bismite-type bismuth oxide (010) covered by iron(110) by r²SCAN+rVV10 (remark: this method failed a lab check: a work of adhesion's change between two substrates) -> reversible work per unit area to separate the interface into two free surfaces 1.31 J/m^2, work of adhesion (lesser of the work of separation and twice the metal surface energy) 1.31 J/m^2, Young contact angle θ_Y 123 deg
In2SnS (space group I-42d) by r²SCAN + SOC (remark: The undoped crystal's own electrons and holes change the coefficient by 10 μV/K or more up to 10¹⁹ per cm³ at 300 K, up to 10²⁰ at 600 K and up to 10²⁰ at 900 K, and the second set's often at heavier doping and lower temperature too. Those values, of which some even have their sign reversed, hang on the gap, and on giving electrons and holes the same relaxation time. r2SCAN can close a real gap. HSE06 gives these bands a gap of 0.25 eV) -> intrinsic S at T = 300 K (DOS scattering model) -21 uV/K, intrinsic S at T = 600 K (DOS scattering model) -12 uV/K, intrinsic S at T = 900 K (DOS scattering model) -11 uV/K
Ba4GeTeIBr (space group Imma), Imma order with 50% unlike pairs by SevenNet-l3i5 (machine-learned potential) -> total energy with respect to the P2/m-ordered phase -0.262 meV/atom
CuSbOS (space group Pbcm), 121Sb Mössbauer spectrum by r2SCAN -> ⟨δ⟩ relative to InSb -5.96 mm/s
Y2Zn2In3 (space group Cmcm) by r2SCAN -> color coordinate L* 81, CIELAB a* -3, yellowness (b*) 3, chroma (C*_ab) 4
Ni3Si2 (space group Cmcm) by PBEsol -> E_f -0.6 eV per atom; vs experimental value: Ni3Si2 (orthorhombic, Cmc21): formation enthalpy = -224 kJ/mol (298 K)
ZrMnRuRh (space group F-43m) by r2SCAN -> average volume of zirconium atoms by Bader partitioning 12.4 Å³, average volume of manganese atoms by Bader partitioning 11.6 Å³, average volume of ruthenium atoms by Bader partitioning 19.4 Å³, average volume of rhodium atoms by Bader partitioning 19.3 Å³
Al2MoO6 (space group P4_2/mnm), Mo_Al, in the growth that favours it most by r²SCAN with HSE06 band edges (remark: further charges may be stable; Its formation energy is below zero at every Fermi level, so either the crystal takes up this defect in bulk, or a competing phase that would limit it isn't listed) -> E_form at the VBM (q = +3) -5.80 eV, E_form at the VBM (q = +2) -4.54 eV, E_form at the VBM (q = +1) -2.51 eV
Sc4SiGe3O14 (space group R-3m) by PBEsol -> volume per atom 10 Å³ per atom
La2MgTe4 (space group I-42d) by r²SCAN+rVV10 -> hole effective mass m_h* in the (001) plane 0.52 m_e, m_h* along c 2.5 m_e
amorphous Sc–O (40 at.% Sc and 60 at.% O), Y_Sc, mean over sites by r2SCAN (remark: the same calculation in HSE06 failed its lab check; a learned potential made the glass) -> (+/0) level relative to the valence band maximum 0.22 eV, (0/-) level relative to the valence band maximum 4.03 eV
SrZrPd2 (space group P4/mmm) by PBEsol -> mass per unit volume 7.594 g/cm3, average nearest-neighbor distance ⟨d_NN⟩ 2.925 angstrom, unit-cell parameter a 3.408 angstrom, c 7.375 angstrom, mean bond length between the Sr site and its 8 nearest neighbours 3.309 angstrom
Ag2Te4O11 (space group P-1), (010) surface, ending in half a plane of O over half a plane of O and O, from the bulk band edges by r2SCAN -> surface IP 7.4 eV
Sc2PtCu (space group P4/mmm) by r2SCAN -> unscreened Drude plasma energy 5.78 eV, lowest bare plasma energy over all polarisations 5.54 eV, energy of the lowest-lying plasmon 12.99 eV, −ε_1/ε_2 at 633 nm 0.68, total solar absorptance of an opaque surface 39 %, T_lum (film thickness 10 nm) 52 %
Mg5TeSe3S (space group R-3m) by r2SCAN -> E_f -1.4 eV per atom
Gd3N2S (space group P-3m1) by r2SCAN -> volume per atom 17 Å³ per atom
BaCoNiAs2 (space group I-4m2) by SevenNet-0 (machine-learned potential) -> elastic stiffness coefficient c44 24.40 GPa, Poisson's ratio (Voigt–Reuss–Hill average) 0.364, polycrystalline longitudinal sound velocity 3.806 km s⁻¹, polycrystalline transverse sound velocity 1.762 km s⁻¹, Debye characteristic temperature from elastic data 217.1 K
Tl2TiO3 (space group Pnma), at 300 K by r2SCAN -> phononic part of the thermal conductivity for heat flow along the crystallographic a axis 0.80 W/(m·K), lattice thermal conductivity along the b axis 1.5 W/(m·K), c-axis lattice thermal conductivity 0.80 W/(m·K)
BaAl2(P2O7)2 (space group P-1), H_i, in the growth that favours it most by r²SCAN with HSE06 band edges -> formation energy (E_F = E_g/2) 1.72 eV
Mg5Zn (space group Cm) by r2SCAN -> resistivity × MFP, worst axis 12.3 ×10⁻¹⁶ Ω m²
Mg3Mo2O8(OH)2 (space group P2_1/c) by r2SCAN -> E_f -2.3 eV per atom
AuZnBi (space group Cmcm) by r²SCAN+rVV10 -> computed E_gap 0.0 eV
RbNa2Si17 (space group Fd-3m) by r2SCAN -> Im ε_inter at ħω = 3 eV 8.7, Im ε_inter at ħω = 5 eV 15
Sr6Zn5 (space group Immm) by r2SCAN -> C11 47.9 GPa, C12 12.2 GPa, C13 13.1 GPa, C22 48.1 GPa, C23 12.1 GPa, C33 47.0 GPa
Rb2HgAsI6 (space group Fm-3m), (311)-oriented surface by r²SCAN+rVV10 -> surface energy σ 0.2 J/m^2
Ag2CuTaTe4 (space group P-42m) by r²SCAN+rVV10 -> electron mass m* in the basal (ab) plane 1.2 m_e, c-axis electron effective mass 0.84 m_e
delta′-niobium nitride (space group P6_3/mmc), (20-23)-oriented surface by PBEsol -> work function φ 3.6 eV; vs experimental value: NbN (phase not stated): work function = 3.92 eV
BaFe(AsO4)2 (space group C2/m) by r²SCAN+U -> electron effective mass m_n* (density of states) 11 m_e, effective density of states in the conduction band at 300 K 9.4e+20 cm⁻³, spacing of the two lowest conduction bands in the spin channel of the CBM 1.56 eV, m_h* 9.5 m_e, hole density-of-states effective mass 12 m_e, effective density of states in the valence band at 300 K 1.1e+21 cm⁻³
Ti6AuGa5 (space group Immm) by r2SCAN -> C11 188 GPa, C12 98.1 GPa, C13 92.6 GPa, C22 194 GPa, C23 90.6 GPa, C33 188 GPa
Sc4RhAgAu2 (space group R-3m) by r2SCAN -> wavelength of the reflectance dip 500 nm, dip reflectance 29 %
TaNiP (space group Pnma), electrons by HSE06 + SOC -> thermoelectric power (TEP) at 900 K with doping of 1e+18 per cubic centimetre 4 uV/K, thermoelectric power (TEP) at 900 K with doping of 1e+19 per cubic centimetre 3 uV/K, thermoelectric power (TEP) at 900 K with doping of 1e+20 per cubic centimetre -10 uV/K, thermoelectric power (TEP) at 900 K with doping of 1e+21 per cubic centimetre -74 uV/K
Ga2AlNAs2 (space group P3m1), on the lattice of In2AlNAs2 by PET-OMAD-S (machine-learned potential) -> lowest ω_opt(Γ) (< 0 if imaginary) 49.94 cm⁻¹